Calculations on silicon on the aluminum site in triclinic Ba₂YAlSe₅ in P1̄ (defect formation energy minimized over growth conditions) with r2SCAN+rVV10 with HSE06 band edges yield an E_form at the VBM (q = +1) of -1.07 eV, an E_form at the VBM (q = -1) of 3.81 eV and an E_form at the VBM (q = -2) of 6.91 eV.
Calculations on magnesium on the copper site in monoclinic Cu₆Zn₃Sn₃Se₄S₈ in Cm (4b (0.34 0.24 0.67), allowed μ_i giving the lowest defect E_form) with r2SCAN with HSE06 band edges yield an E_form at the VBM (q = +1) of 0.08 eV and an E_form at the VBM (q = 0) of 1.00 eV.
With r2SCAN with HSE06 band edges, we obtain for oxygen on the nitrogen site in hexagonal Al₅C₃N in P6₃/mmc (defect formation energy minimized over growth conditions) an E_form at the VBM (q = +1) of -1.00 eV and an E_form at the VBM (q = 0) of 1.30 eV.
Calculations on iron on the yttrium site in cubic pyrochlore yttrium pyrogermanate (defect formation energy minimized over growth conditions) with r2SCAN with HSE06 band edges yield an E_form at the VBM (q = -1) of 3.80 eV and an E_form at the VBM (q = -2) of 9.23 eV.
With r2SCAN with HSE06 band edges, we obtain for a germanium vacancy in orthorhombic Y₄GeO₈ in Pnma (defect formation energy minimized over growth conditions) an E_form at the VBM (q = +2) of 3.07 eV, an E_form at the VBM (q = +1) of 3.61 eV, an E_form at the VBM (q = 0) of 4.42 eV, an E_form at the VBM (q = -1) of 6.25 eV, an E_form at the VBM (q = -2) of 7.59 eV and an E_form at the VBM (q = -3) of 9.94 eV.
Calculations on Fe on Mg's site in Y2MgSe4 in Fd-3m (in the growth that favours it most) with r2SCAN+rVV10 with HSE06 band edges yield an E_form at the VBM (q = +1) of -0.36 eV, an E_form at the VBM (q = 0) of 0.56 eV and an E_form at the VBM (q = -1) of 2.90 eV.
With r2SCAN with HSE06 band edges, we obtain for a gallium vacancy in triclinic YAg₂GaS₄ in P1 (Wyck. 1a, frac. coords. 0.43 0.55 0.52, most defect-favoring growth limit) (remark: further charges may be stable) an E_form at the VBM (q = +1) of 0.83 eV, an E_form at the VBM (q = -1) of 1.29 eV, an E_form at the VBM (q = -2) of 2.09 eV and an E_form at the VBM (q = -3) of 3.08 eV.
With r2SCAN with HSE06 band edges, we obtain for carbon on the nitrogen site in orthorhombic Ba₂Si₅N₈ in Pmn2₁ (Wyck. 2a, frac. coords. 0 0.58 0.1, most defect-favoring growth limit) (remark: further charges may be stable) an E_form at the VBM (q = 0) of 1.56 eV and an E_form at the VBM (q = -1) of 3.00 eV.
With r2SCAN with HSE06 band edges, we obtain for a native fluorine interstitial in cuspidine (Ca₄Si₂O₇F₂) (defect formation energy minimized over growth conditions) an E_form at the VBM (q = +1) of 0.79 eV, an E_form at the VBM (q = 0) of 1.59 eV and an E_form at the VBM (q = -1) of 3.87 eV.
With r2SCAN with HSE06 band edges, we obtain for carbon on the oxygen site in monoclinic Ag₂Ti₄O₉ in C2/m (4i site, fractional coordinates 0.48, 0, 0.14, in equilibrium with the competing phases the host would decompose into) an E_form at the VBM (q = +4) of 4.39 eV, an E_form at the VBM (q = +3) of 5.87 eV, an E_form at the VBM (q = +2) of 7.10 eV, an E_form at the VBM (q = +1) of 9.27 eV, an E_form at the VBM (q = -1) of 12.01 eV and an E_form at the VBM (q = -2) of 14.05 eV.
With r2SCAN with HSE06 band edges, we obtain for cobalt on the zirconium site in ferroelectric orthorhombic zirconium dioxide (defect formation energy minimized over growth conditions) an E_form at the VBM (q = -3) of 11.34 eV.
Calculations on nitrogen on the oxygen site in orthorhombic HfSnO₄ in Cmmm (4i site at (0, 0.31, 0), under the growth conditions most favorable for the defect) with r2SCAN with HSE06 band edges (remark: further charges may be stable) yield an E_form at the VBM (q = 0) of 2.84 eV and an E_form at the VBM (q = -1) of 5.19 eV.